First-principles data

Q: What does r2SCAN give for CaAu2Al5 (Immm, no. 71)?
A: The distance to the convex hull is 26 meV per atom, the cohesion energy is 3.85 eV per atom, the DOS(EF) is 0.30 per eV per atom, the bare Sommerfeld coefficient is 5.60 mJ/(mol K²), the D_calc is 6.27 g/cm^3 and the formation energy with SOC is -0.521 eV per atom.

Task: estimate the r²SCAN+rVV10 result for melt-quenched amorphous (ZnO)0.701(In2O3)0.096(GeO2)0.169(Ga2O3)0.034 (remark: a learned potential made the glass).
Answer: S_vib at room temperature 2.68 k_B per atom and ZPVE 62.7 meV per atom

Task: estimate the PBEsol+DMFT result for Nb2AlC (R-3m, no. 166).
Answer: electronic specific-heat coefficient γ 5.500 mJ/(mol K²)
Measurements on Nb2AlC (MAX phase, P63/mmc) find a Sommerfeld coefficient of 6 mJ/(mol K²) (low-temperature heat capacity).

Q: What does r2SCAN give for Pd2RuTe2 (Ibam, no. 72)?
A: The distance to the convex hull is 84 meV per atom, the cohesion energy is 4.07 eV per atom, the DOS(EF) is 0.47 per eV per atom, the bare Sommerfeld coefficient is 5.50 mJ/(mol K²), the D_calc is 9.69 g/cm^3 and the formation energy with SOC is -0.248 eV per atom.

Task: estimate the PBEsol+DMFT result for LaFeIrSi2 (F222) (I-4m2 order).
Answer: electronic specific-heat coefficient γ 6.955 mJ/(mol K²)

Q: What does r²SCAN+rVV10 give for In7GaP8 (F-43m)?
A: The vibrational entropy S_vib at T = 50 K is 67 J/(mol K), the vibrational entropy S_vib at T = 100 K is 176 J/(mol K), the vibrational entropy S_vib at T = 200 K is 360 J/(mol K), the vibrational entropy S_vib at T = 298 K is 496 J/(mol K), the vibrational entropy S_vib at T = 600 K is 758 J/(mol K) and the vibrational entropy S_vib at T = 1000 K is 960 J/(mol K).

Q: What does PET-OMAD-S (machine-learned potential) give for In3NP2 (Imm2, no. 44)?
A: The lowest optical-branch frequency at the BZ center (negative for an imaginary mode) is 68.14 cm⁻¹, the average linear thermal expansion coefficient at room temperature is 3.893 10⁻⁶/K, the mean Gruneisen parameter ⟨γ⟩ (300 K) is 0.558, the isobaric heat capacity at room temperature is 131.22 J/(mol K) and the S at 298.15 K is 176.94 J/(mol K).

Q: What does r2SCAN give for ZnInON (Pmc2_1, no. 26)?
A: The constant-volume heat capacity (Cv, 50 K) is 17.6 J/(mol K), the constant-volume heat capacity (Cv, 100 K) is 38.0 J/(mol K), the constant-volume heat capacity (Cv, 200 K) is 64.8 J/(mol K), the constant-volume heat capacity (Cv, 298 K) is 79.6 J/(mol K), the constant-volume heat capacity (Cv, 600 K) is 93.6 J/(mol K) and the constant-volume heat capacity (Cv, 1000 K) is 97.6 J/(mol K).